Computed values

## ZrAl8C7 (R-3m)
DFT-r2SCAN results
first-neighbor distance r(Al–C): 1.91 angstrom
first-neighbor distance r(Zr–C): 2.37 angstrom

## defect chalcopyrite CdAl2S4 (I-4)
DFT-r2SCAN results
electronic part of the relative permittivity (εel): 4.65
ionic part of the relative permittivity: 2.97
index of refraction: 2.16
birefringence: 0.029
reflectance R (hν < Eg): 0.134
αel: 20.9 Å³ per formula unit

## trigonal ZrNb8 (P-31m), (3-1-21)-oriented surface
DFT-r2SCAN results
WF: 4.08 eV

## orthorhombic TaPtCu (Imm2)
DFT-r2SCAN results
imaginary part of the interband dielectric function at 0.5 eV: 19
imaginary part of the interband dielectric function at 0.75 eV: 25
imaginary part of the interband dielectric function at 1 eV: 21
imaginary part of the interband dielectric function at 1.25 eV: 21
imaginary part of the interband dielectric function at 1.5 eV: 25
imaginary part of the interband dielectric function at 2 eV: 17

## orthorhombic Ba2WO5 (Pnma)
DFT-r2SCAN results
self-trapping energy EST for electrons: 0.44 eV
separation between the self-trapped electron level and the bottom of the conduction band: 1.14 eV

## VB2 deposited on Ge(001)
r2SCAN with HSE06 band edges results
remark: this method failed its lab check
electron barrier height: 0.58 eV
hole barrier height: 0.08 eV

## amorphous In56Si25Sn11Zn8 oxide
r2SCAN+rVV10 results
remark: a learned potential made the glass
optical relative permittivity ε_opt: 3.72
ε_static: 12.1

## B20 PtAl, (110)-oriented surface, Pt-terminated, with PtAl beneath
DFT-r2SCAN results
WF: 4.78 eV

## orthorhombic Y3Ge5(010) on top of tetragonal TiAl3(112)
r2SCAN+rVV10 results
work of separation: 1.87 J/m^2
smallest cross-interface atomic separation: 2.61 angstrom
contact potential difference: -0.393 eV

## orthorhombic LiCuVO4 (Imma), (001)-oriented surface
DFT-r2SCAN results
molecular H2 adsorption energy (DFT, r2SCAN): -0.12 eV

## rhombohedral SrMgBiI (R-3m)
DFT-HSE06 results
computed minimum direct band gap: 1.93 eV
computed energy gap including spin-orbit interaction: 1.24 eV
computed minimum vertical band gap in the presence of SOC: 1.34 eV

## orthorhombic Pb2ZrSnO6 (Pmm2), +2% (001) biaxial strain
DFT-HSE06 results
remark: doubtful
hole eff. mass (directional harmonic avg.): 1.074 mₑ

## tetragonal Ba2NbO4 (I4/mmm)
DFT-r2SCAN results
atomic volume: 16.1 Å³ per atom

## orthorhombic ZrNb2Ge (Cmcm)
DFT-r2SCAN results
unscreened plasma frequency: 3.95 eV
√⟨v_F²⟩: 4.54 ×10⁵ m/s
bulk resistivity × electron mean free path: 16.0 ×10⁻¹⁶ Ω m²
ωp,min: 2.38 eV
ωp,max: 4.89 eV
ρλ product along the best axis: 10.3 ×10⁻¹⁶ Ω m²

## non-crystalline Si0.86La0.14O1.428N0.335
DFT-r2SCAN results
remark: a learned potential made the glass
formation energy E_f: -2.612 eV/atom

## In0.5Ga0.5Se (P63/mmc), random alloy
DFT-HSE06 results
computed energy gap including spin-orbit interaction: 1.45 eV
computed bowing parameter b of the energy gap: 0.30 eV

## ekanite (Ca2ThSi8O20), Li-for-Ca substitution
DFT-HSE06 results
remark: further charges may be stable
(0/-) charge transition level above the VBM: 1.11 eV
(0/-) charge transition level below the CBM: 5.68 eV

## tetragonal Cu2PSe4 (I-42m), (100)-oriented surface, terminated by 2 Se, with Cu2P beneath
DFT-r2SCAN results
E_surf: 0.31 J/m^2

## orthorhombic GeAsSe(001) on top of tetragonal CaMoO4(001)
r2SCAN+rVV10 results
work of separation: 0.33 J/m^2
smallest cross-interface atomic separation: 3.06 angstrom
interface dipole: -0.21 eV

## monoclinic Ca9CdO10 (C2/m), missing O atom, Wyckoff position 8j (0.25, 0.1, 0.25)
r2SCAN with HSE06 band edges results
remark: further charges may be stable
number of unpaired electrons (q = +2): 0.00
number of unpaired electrons (q = +1): 1
number of unpaired electrons (q = 0): 0.00

## monoclinic K6Si2OS6 (P21/c), (11-1)-oriented surface
DFT-r2SCAN results
E_surf: 0.27 J/m^2

## triclinic Ta6S (P-1)
DFT-r2SCAN results
electric field gradient Vzz at S: 1.84 ×10²¹ V/m²
η of the EFG at S: 0.47
magnitude of e²qQ/h at the S site: 3.10 MHz
highest nuclear quadrupole resonance frequency of sulfur: 1.60 MHz

## rhombohedral Nb3Mo(PO4)6 (R3)
DFT-HSE06 results
size of the largest magnetic moment inside any molybdenum atomic sphere: 1.74 μ_B

## hexagonal LaPdTl (P-62m)
DFT-r2SCAN results
first-neighbor distance r(Pd–Tl): 2.87 angstrom
first-neighbor distance r(La–Pd): 3.14 angstrom

## orthorhombic BaSbO2Cl (Cmcm), Ba-on-Sb antisite
r2SCAN with HSE06 band edges results
remark: further charges may be stable
(0/-) charge transition level above the VBM: 1.33 eV
(0/-) charge transition level below the CBM: 2.65 eV

## triclinic C14H15BrO4S (P-1)
r2SCAN+rVV10 results
electron band mass: 11.00 mₑ

## Y2ZnAl (P4/mmm)
DFT-r2SCAN results
rigidity modulus: 43.7 GPa
modulus of elasticity: 108 GPa
Poisson's ratio: 0.23
ρ: 4.87 g/cm3
bulk modulus under hydrostatic loading: 66.4 GPa
elastic anisotropy (universal index): 1.2

## trigonal NaAgNpBr6 (P-31c)
r2SCAN+rVV10 results
atomization energy per atom: 3.39 eV/atom
ρ: 5.15 g/cm3

## Pa2Se5 (C2/c)
r2SCAN+rVV10 results
average Bader volume of Pa: 19.4 Å3
average Bader volume of Se: 27.1 Å3

## La2SI2 (R-3m)
rev-vdW-DF2 results
ionisation energy of a free-standing layer: 4.13 eV
areal magnetization of an isolated monolayer: 0 μB per nm²
computed Eg(monolayer) − Eg(bulk): 0.00 eV
vacuum level difference across the freestanding monolayer: 0.00 eV

## monoclinic BiRuO4 (P21/c)
DFT-r2SCAN results
ρ: 8.20 g/cm3
energy relative to the most stable decomposition products: -19 meV atom⁻¹
atomization energy per atom: 4.50 eV/atom

## orthorhombic FeSe2
r2SCAN+D3 results
net magnetic moment μ: 0.00 μ_B/atom